DFT results

K16Na16GeO3(TeO3)15 (P3) by r²SCAN → formation energy per atom -1.60 eV per atom
TiTaV2Ge2 (P4mm) by r²SCAN → formation energy per atom -0.55 eV per atom
Y6PtSb2 (P-62m) by r2SCAN+rVV10 → formation energy per atom -0.99 eV per atom
Cd4SeSPo2 (Ama2) by PBEsol → formation energy per atom -0.36 eV per atom
Pb4Zn4Se7Te (P3m1) by PET-OMat-S (machine-learned potential) → formation energy per atom -0.49 eV per atom
Y2MoN3 (Pmc2_1) by r²SCAN → formation energy per atom -1.46 eV per atom
Pb2BiInS5 (Cmc21) by HSE06 → formation energy per atom -0.51 eV per atom
MgPdPtCu (Pmmm) by r²SCAN → formation energy per atom -0.52 eV per atom
Ba7Nb6O21 (R-3m) by r²SCAN → formation energy per atom -3.18 eV per atom
VW4B3 (Cmcm) by r²SCAN → formation energy per atom -0.42 eV per atom
NaInS2 (R-3m) by r²SCAN → formation energy per atom -1.11 eV per atom
Ga2In8As3PSb6 (Pm) by PBEsol → formation energy per atom -0.10 eV per atom